Calculated properties

Task: estimate the r²SCAN+U result for monoclinic Cu2Co3Mn3O16 (space group Cm) (remark: One compound that might be among its lowest competing phases, Cu5Co19O32 (structure by analogy, space group R3m, with 56 atoms in its primitive cell), went uncalculated, so the energy above the hull may be too low).
Answer: energy above the convex hull 175 meV per atom

Task: estimate the r²SCAN result for monoclinic ordered K1.5Na0.5PuO3 (space group C2/c).
Answer: energy above the convex hull 0.0 meV per atom, cohesive energy Ec 4.84 eV atom⁻¹, density ρ 6.12 g/cm³ and energy of formation including the spin-orbit interaction -2.597 eV atom⁻¹

Task: estimate the r²SCAN result for rhombohedral KTl2In3F12 (space group R-3m).
Answer: energy above the convex hull 19 meV per atom, cohesive energy Ec 3.93 eV atom⁻¹, density ρ 5.23 g/cm³ and energy of formation including the spin-orbit interaction -2.641 eV atom⁻¹

Q: What does r²SCAN give for tetragonal Rb2PaTaO6 (space group P4mm)?
A: The energy above the convex hull is 12 meV per atom, the cohesive energy Ec is 6.38 eV atom⁻¹, the density ρ is 7.40 g/cm³ and the energy of formation including the spin-orbit interaction is -3.101 eV atom⁻¹.

Task: estimate the r²SCAN result for Li2AlBS4 (space group I-4).
Answer: energy above the convex hull 28 meV per atom, cohesive energy Ec 4.26 eV atom⁻¹ and density ρ 2.15 g/cm³

Q: What does r²SCAN+rVV10 give for RbTmGeTe3 (space group P21/m) (remark: 4f levels left out)?
A: The energy above the convex hull is 17 meV per atom and the density ρ is 5.52 g/cm³.

Q: What does r²SCAN+rVV10 give for monoclinic Sb3O2F5 (space group P2/c)?
A: The energy above the convex hull is 0.0 meV per atom, the cohesive energy Ec is 4.03 eV atom⁻¹, the density ρ is 5.01 g/cm³ and the energy of formation including the spin-orbit interaction is -2.166 eV atom⁻¹.

Q: What does r²SCAN+U give for orthorhombic manganese orthostannate (Mn2SnO4) (space group Imma)?
A: The energy above the convex hull is 0.0 meV per atom, the density ρ is 5.51 g/cm³ and the energy of formation including the spin-orbit interaction is -1.986 eV atom⁻¹.

Task: estimate the r²SCAN+rVV10 result for triclinic CaBr2·4H2O (space group P-1).
Answer: energy above the convex hull 0.0 meV per atom, cohesive energy Ec 3.70 eV atom⁻¹ and density ρ 2.66 g/cm³

Task: estimate the r²SCAN+U result for ZnCoO3 (space group C2/c).
Answer: energy above the convex hull 164 meV per atom and density ρ 5.73 g/cm³

Q: What does r²SCAN+rVV10 give for C2H8N4O3 (space group P21/c)?
A: The energy above the convex hull is 78 meV per atom, the cohesive energy Ec is 4.24 eV atom⁻¹ and the density ρ is 1.62 g/cm³.

Task: estimate the r²SCAN+U result for triclinic Pr4V5Si4O22 (space group P-1) (remark: 4f levels left out).
Answer: energy above the convex hull 0.0 meV per atom, density ρ 5.17 g/cm³ and net non-4f magnetic moment 9 μB per formula unit

Q: What does r²SCAN+rVV10 give for Rb2TlCl3 (space group Immm)?
A: The energy above the convex hull is 16 meV per atom, the cohesive energy Ec is 3.24 eV atom⁻¹, the density ρ is 3.92 g/cm³ and the energy of formation including the spin-orbit interaction is -1.881 eV atom⁻¹.

Q: What does r²SCAN+rVV10 give for RbLiOsCl6 (space group P312)?
A: The energy above the convex hull is 61 meV per atom, the cohesive energy Ec is 3.46 eV atom⁻¹, the density ρ is 3.30 g/cm³ and the energy of formation including the spin-orbit interaction is -1.366 eV atom⁻¹.

Task: estimate the r²SCAN+rVV10 result for Pb2CdSnCl8 (space group P2/m).
Answer: energy above the convex hull 68 meV per atom, cohesive energy Ec 3.12 eV atom⁻¹, density ρ 4.39 g/cm³ and energy of formation including the spin-orbit interaction -1.270 eV atom⁻¹

Task: estimate the r²SCAN result for monoclinic Ba2MnNpS6 (space group C2/m).
Answer: energy above the convex hull 41 meV per atom, cohesive energy Ec 4.73 eV atom⁻¹, density ρ 5.13 g/cm³ and energy of formation including the spin-orbit interaction -1.804 eV atom⁻¹

Q: What does r²SCAN give for monoclinic MgGeSiO5 (space group C2/c)?
A: The energy above the convex hull is 47 meV per atom, the cohesive energy Ec is 5.61 eV atom⁻¹ and the density ρ is 4.00 g/cm³.

Q: What does r²SCAN give for A-type Eu2O3 (space group P-3m1)?
A: The energy above the convex hull is 26 meV per atom, the cohesive energy Ec is 5.69 eV atom⁻¹ and the density ρ is 8.15 g/cm³.
Experiment gives Eu2O3 (body-centred cubic, Ia-3) a density of 7.42 g/cm³. Experiment gives Eu2O3 (monoclinic, C2/m) a cohesive energy of 5.69 eV per atom (atomization enthalpy at 298 K, thermochemical cycle).

Task: estimate the r²SCAN+rVV10 result for monoclinic C17H15BrOS (space group P2_1).
Answer: energy above the convex hull 167 meV per atom, cohesive energy Ec 5.02 eV atom⁻¹ and density ρ 1.65 g/cm³

Task: estimate the r²SCAN result for wadeite-type Rb2ZrSi3O9.
Answer: energy above the convex hull 0.0 meV per atom, cohesive energy Ec 6.19 eV atom⁻¹ and density ρ 3.67 g/cm³

Q: What does r²SCAN+rVV10 give for Y2SiBr2 (space group R-3m)?
A: The energy above the convex hull is 0.0 meV per atom, the cohesive energy Ec is 4.90 eV atom⁻¹ and the density ρ is 4.26 g/cm³.

Q: What does r²SCAN give for tetragonal Cs4OsO4 (space group I4/m)?
A: The energy above the convex hull is 0.0 meV per atom, the cohesive energy Ec is 3.88 eV atom⁻¹, the density ρ is 5.87 g/cm³ and the energy of formation including the spin-orbit interaction is -1.409 eV atom⁻¹.

Task: estimate the r²SCAN+rVV10 result for monoclinic Sr6P2NCl3 (space group C2/m).
Answer: energy above the convex hull 38 meV per atom, cohesive energy Ec 4.16 eV atom⁻¹ and density ρ 3.58 g/cm³

Q: What does r²SCAN+rVV10 give for C11H13ClF3N3O4S3 (space group Cc)?
A: The energy above the convex hull is 298 meV per atom, the cohesive energy Ec is 4.49 eV atom⁻¹ and the density ρ is 1.78 g/cm³.